{"formula": "Al₂KNaTe₄", "sg": "#97", "xc": "r²SCAN", "unit-cell volume [Å³]": 498.7, "number of atoms in the cell": 16}
{"formula": "L12 Ni₃Si", "xc": "PET-OMat-S (machine-learned potential)", "unit cell volume (Z = 1) [Å³]": 42.87}
{"formula": "Hf₄Mg₃Zr₂", "sg": "#2", "xc": "mBEEF", "cell volume [Å³]": 201.0, "number of formula units Z": 1}
{"formula": "B₃W₂", "sg": "#63", "xc": "r²SCAN", "volume of the unit cell (20 atoms) [Å³]": 187.6, "volume per atom [Å³]": 9.379}
{"formula": "BaCsNbS₄", "sg": "#11", "xc": "r²SCAN", "cell volume [Å³]": 476.0, "number of atoms in the cell": 14}
{"formula": "INa", "sg": "#225", "xc": "revPBE", "conventional cell volume [Å³]": 298.4, "number of formula units Z": 4, "volume per atom [Å³]": 37.30}
{"formula": "K₃SeTaTe₃", "sg": "#160", "xc": "r²SCAN", "cell volume (hexagonal axes) [Å³]": 915.0, "number of formula units Z": 3}
{"formula": "AlGa₅P₆Si₆", "sg": "#8", "xc": "HSE06", "conventional cell volume (Z = 2) [Å³]": 731.6, "volume per atom [Å³]": 20.32}
{"formula": "MnP", "sg": "#62", "xc": "PET-MAD-S 1.6 (machine-learned potential)", "unit-cell volume (8 atoms) [Å³]": 88.96}
{"formula": "RuV₃", "sg": "#63", "xc": "r²SCAN", "cell volume V (16 atoms) [Å³]": 211.3}
{"formula": "AlMgSr₂", "sg": "#160", "xc": "r²SCAN", "unit cell volume (hexagonal axes, Z = 3) [Å³]": 477.7}
{"formula": "RuZr₅", "sg": "#123", "xc": "PET-OMAD-S (machine-learned potential)", "volume of the unit cell (6 atoms) [Å³]": 122.0}
{"formula": "AlAsGaSb", "sg": "#156", "xc": "PBEsol", "cell volume [Å³]": 104.5, "number of formula units Z": 1}
{"formula": "CuGaSn", "sg": "#216", "xc": "PET-OMAD-S (machine-learned potential)", "unit cell volume (Z = 4) [Å³]": 224.2}
{"formula": "AlKS₄Si", "sg": "#82", "xc": "r²SCAN", "unit cell volume [Å³]": 348.0, "number of atoms in the cell": 14, "volume per atom [Å³]": 24.86}
{"formula": "Co4Mn3Ge6", "sg": "Cmm2", "xc": "PBE", "volume of the conventional unit cell (Z = 2) [Å³]": 347.4}
{"formula": "GaKS₂", "sg": "#5", "xc": "PET-OMat-S (machine-learned potential)", "unit cell volume [Å³]": 511.9, "number of atoms in the cell": 16, "volume per atom [Å³]": 31.99}
{"formula": "NiPb", "sg": "#194", "xc": "r²SCAN", "conventional cell volume [Å³]": 74.64, "number of atoms in the cell": 4}
{"formula": "Y3ScSi6N8O6", "sg": "Cm", "xc": "SevenNet-0 (machine-learned potential)", "cell volume (48 atoms) [Å³]": 570.6}
{"formula": "MoO₆W", "sg": "#25", "xc": "PBEsol", "unit-cell volume [Å³]": 111.0, "number of formula units Z": 1, "volume per atom [Å³]": 13.87}
{"formula": "As₃Be₂KMn₂", "sg": "#99", "xc": "r²SCAN", "conventional cell volume (Z = 1) [Å³]": 156.8}
{"formula": "KPb₂Pd₂", "sg": "#139", "xc": "r²SCAN", "cell volume V [Å³]": 270.5, "number of formula units Z": 2}
{"formula": "PbSSe₂TeZn₃", "sg": "#8", "xc": "LDA", "unit cell volume [Å³]": 391.0, "number of atoms in the cell": 16}
{"formula": "rhombohedral perovskite CuLaO₃", "xc": "r²SCAN", "volume of the conventional unit cell (hexagonal axes) [Å³]": 344.4, "number of atoms in the cell": 30}